PBEsol run on ZnIn2O4 (zinc indate) (Cmcm) finished: cell volume (Z = 4) = 327.5 Å³
HISS run on LuGaSn2 (P4/nmm) finished: cell volume = 182.5 Å³, number of formula units Z = 2
r²SCAN+U run on beta-mercuric chromate finished: cell volume (24 atoms) = 360.0 Å³
PBE run on Ba2AlTaO6 (P4/mmm) finished: cell volume (Z = 1) = 131.5 Å³
PET-OMat-S (machine-learned potential) run on Ga5Hg2InSr2 (C2) finished: cell volume = 490.5 Å³, number of atoms in the cell = 20
r²SCAN+U run on F8NiV (P-1) finished: cell volume = 263.0 Å³, number of formula units Z = 2, volume per atom = 13.15 Å³
r²SCAN+rVV10 run on K3Sm3NpS8 (R-3m) finished: cell volume (hexagonal axes, Z = 3) = 1271 Å³, volume per atom = 28.25 Å³
PET-MAD-S 1.6 (machine-learned potential) run on Li2SnF6 (lithium hexafluorostannate) (P-31m) finished: cell volume = 95.36 Å³, number of atoms in the cell = 9
r²SCAN+U run on Al9B2CrO18 (P1) finished: cell volume = 332.4 Å³, number of atoms in the cell = 30
r²SCAN run on Ti3Al (trititanium aluminide) (P63/mmc) finished: cell volume = 132.5 Å³, number of atoms in the cell = 8, volume per atom = 16.56 Å³
r²SCAN+rVV10 run on Ga2Te3Zn2 (I41/amd) finished: cell volume = 785.1 Å³, number of formula units Z = 4, volume per atom = 28.04 Å³
r²SCAN run on Rh3SbY2 (P63/mmc) finished: cell volume (12 atoms) = 226.3 Å³
r²SCAN run on Ir3Si (Pnma) finished: cell volume (Z = 4) = 221.6 Å³
r²SCANh run on Be16OS7Te8 (I-4) finished: cell volume = 1116 Å³, number of atoms in the cell = 64
r²SCAN run on Au3Tm (Pmmn) finished: cell volume (Z = 2) = 153.1 Å³
r²SCAN run on Lu2Mn3NiSi4 (C222) (remark: doubtful) finished: cell volume (Z = 2) = 302.1 Å³
PBEsol run on NiW (Pmma) finished: cell volume (4 atoms) = 51.63 Å³
PBEsol run on Ca2O4Ta (I4/mmm) finished: cell volume = 187.3 Å³, number of formula units Z = 2
PBEsol run on RuNbO4 (Cmmm) finished: cell volume = 132.5 Å³, number of atoms in the cell = 12
PBEsol run on Al3MgSiSr (P3m1) finished: cell volume = 126.2 Å³, number of atoms in the cell = 6
PBEsol run on Al4As5BiIn2 (P3m1) finished: cell volume = 311.9 Å³, number of atoms in the cell = 12
EAM (force field) run on Cu8Al (I4/mmm) finished: cell volume = 222.0 Å³, number of atoms in the cell = 18, volume per atom = 12.33 Å³
SevenNet-0 (machine-learned potential) run on CuO4Sc2 (P4/ncc) (remark: not the ground state) finished: cell volume = 316.9 Å³, number of formula units Z = 4, volume per atom = 11.32 Å³
HSE06 run on AgZn2AlO4 (Fmm2) finished: cell volume (32 atoms) = 393.1 Å³